DFT results

When K2MgCl4 (space group I4/mmm) is calculated with SevenNet-0 (machine-learned potential), the cell volume (Z = 2) is 395.7 Å³. When Hg2ZrF6 (space group R3) is calculated with r²SCAN, the cell volume (hexagonal axes, Z = 3) is 478.4 Å³. When NaSb (space group No. 123) is calculated with PET-OMat-S (machine-learned potential), the cell volume is 52.65 Å³, the number of formula units Z is 1 and the volume per atom is 26.33 Å³. When YAlO3 (space group No. 156) is calculated with SCAN, the cell volume (5 atoms) is 60.25 Å³ and the volume per atom is 12.05 Å³. We ran r2SCANh on WNbO4 (space group No. 60) and found that its cell volume (24 atoms) is 268.3 Å³ and its volume per atom is 11.18 Å³. When Swarts reagent (SbF3) (space group No. 221) is calculated with r²SCAN, the cell volume is 83.89 Å³, the number of formula units Z is 1 and the volume per atom is 20.97 Å³. When TiHf4C5 (space group No. 166) is calculated with r²SCAN, the cell volume (hexagonal axes) is 361.2 Å³ and the number of formula units Z is 3. When HfZr3Sb2P2 (space group P3m1) is calculated with PET-OMat-S (machine-learned potential), the cell volume is 169.8 Å³ and the number of formula units Z is 1. We ran r²SCAN on Tl3F4 (space group R-3m) and found that its cell volume (hexagonal axes) is 981.5 Å³ and its number of atoms in the cell is 42. When D019 Co3W is calculated with PBEsol, the cell volume (8 atoms) is 89.66 Å³. We ran r2SCAN+rVV10 on NiMgTl2Cl6 (space group No. 164) and found that its cell volume is 239.4 Å³, its number of formula units Z is 1 and its volume per atom is 23.94 Å³. We ran r²SCAN on SnPd3Ba2 (space group No. 166) and found that its cell volume (hexagonal axes) is 428.9 Å³, its number of formula units Z is 3 and its volume per atom is 23.83 Å³. When Li2CdSiTe4 (space group No. 121) is calculated with PET-OMat-S (machine-learned potential), the cell volume is 498.5 Å³ and the number of atoms in the cell is 16. When GeGa2Te4 (space group R3m) is calculated with rev-vdW-DF2, the cell volume (hexagonal axes) is 569.1 Å³, the number of atoms in the cell is 21 and the volume per atom is 27.10 Å³. We ran HSE06 on LiMnPt2Sn2 (space group P-4m2) and found that its cell volume (Z = 1) is 120.0 Å³. We ran r2SCAN+rVV10 on thallium indium selenide (TlInSe2) (space group No. 166) and found that its cell volume (hexagonal axes, Z = 3) is 321.0 Å³ and its volume per atom is 26.75 Å³. We ran optPBE-vdW on WVHf2 (space group No. 225) and found that its cell volume is 297.8 Å³, its number of atoms in the cell is 16 and its volume per atom is 18.61 Å³. When In4AuPd7 (space group No. 187) is calculated with vdW-DF3-opt1, the cell volume is 201.1 Å³, the number of atoms in the cell is 12 and the volume per atom is 16.76 Å³. We ran r²SCAN on InSb (space group Cmcm) and found that its cell volume is 690.3 Å³ and its number of formula units Z is 12. When germanium(II) telluride (GeTe) (space group No. 62) is calculated with PBE, the cell volume is 232.3 Å³, the number of atoms in the cell is 8 and the volume per atom is 29.04 Å³. When ZnSnMg2O4 (space group No. 25) is calculated with MACE-MPA-0+D3(BJ) (machine-learned potential), the cell volume (Z = 1) is 94.77 Å³. We ran PET-OMat-S (machine-learned potential) on TaNiAl2 (space group I-4m2) and found that its cell volume is 117.9 Å³ and its number of formula units Z is 2. When MgVCo2 (space group P4/mmm) is calculated with PBEsol, the cell volume is 50.11 Å³ and the number of atoms in the cell is 4. When Zn2Sr3K (space group No. 99) is calculated with optB88-vdW, the cell volume (Z = 1) is 230.8 Å³. When HfP (space group P63/mmc) is calculated with PBE, the cell volume (4 atoms) is 73.78 Å³. When Cd2YKCl8 (space group No. 8) is calculated with PET-OMAD-S+D3(BJ) (machine-learned potential), the cell volume (24 atoms) is 619.4 Å³ and the volume per atom is 25.81 Å³. When LiClF6 (space group No. 148) is calculated with PET-MAD-S 1.6 (machine-learned potential) (remark: doubtful: it relaxed to a cell whose proportions differ from the given one's by over 8%), the cell volume (hexagonal axes) is 319.0 Å³ and the number of atoms in the cell is 24. When GdMn3V4O12 (space group R-3) is calculated with r2SCAN+U, the cell volume (hexagonal axes, Z = 3) is 619.2 Å³ and the volume per atom is 10.32 Å³. When LaSr (space group No. 129) is calculated with revTPSS, the cell volume is 174.4 Å³ and the number of atoms in the cell is 4. We ran r²SCAN on EuGa2O4 (space group Ama2) and found that its cell volume (28 atoms) is 405.4 Å³ and its volume per atom is 14.48 Å³. We ran r²SCAN on GaMg2AgS4 (space group No. 121) and found that its cell volume is 353.8 Å³ and its number of atoms in the cell is 16. When Y3MnO6 (space group R-3) is calculated with r2SCAN+U, the cell volume (hexagonal axes, 60 atoms) is 825.6 Å³.